DFT results

Calculations on GaAlSrS2Se2 in #40 with rev-vdW-DF2 (remark: doubtful: it includes the strain energy of another functional's geometry) yield a ΔE_mix vs. Cccm SrGa2S2Se2 and Cccm SrAl2S2Se2 of 1.263 meV/atom.